DFT results

compound	space group	method	result
spinel nickel germanate	-	r2SCAN+U	α_V/3 at 300 K 6.0 ppm/°C; average linear CTE (300–1000 K) 7.5 ppm/°C; direction-averaged linear thermal expansivity at 300 K from a full quasi-harmonic calculation 6.1 ppm/°C; mean Gruneisen coefficient γ(300 K) 1.18; isochoric temperature derivative of pressure at 300 K 3.6 MPa/K; relative volume increase due to zero-point motion 0.75 % of volume
LuWO4	P2/c	r2SCAN+U	α_V/3 at 300 K 7.0 ppm/°C; average linear CTE (300–1000 K) 8.1 ppm/°C; direction-averaged linear thermal expansivity at 300 K from a full quasi-harmonic calculation 7.3 ppm/°C; mean Gruneisen coefficient γ(300 K) 1.32; isochoric temperature derivative of pressure at 300 K 3.5 MPa/K; relative volume increase due to zero-point motion 0.60 % of volume
Li4Ta3NbO12	R3, No. 146	r2SCAN meta-GGA	α_V/3 at 300 K 11.6 ppm/°C; average linear CTE (300–1000 K) 13.6 ppm/°C; direction-averaged linear thermal expansivity at 300 K from a full quasi-harmonic calculation 12.3 ppm/°C; mean Gruneisen coefficient γ(300 K) 1.43; isochoric temperature derivative of pressure at 300 K 4.2 MPa/K; relative volume increase due to zero-point motion 1.06 % of volume
Ba2PrSbO6	R-3, No. 148	r2SCAN meta-GGA	α_V/3 at 300 K 8.3 ppm/°C; direction-averaged linear thermal expansivity at 300 K from a full quasi-harmonic calculation 8.8 ppm/°C; mean Gruneisen coefficient γ(300 K) 1.50; isochoric temperature derivative of pressure at 300 K 3.2 MPa/K; relative volume increase due to zero-point motion 0.55 % of volume; equilibrium volume at 300 K 16.18 Å3/atom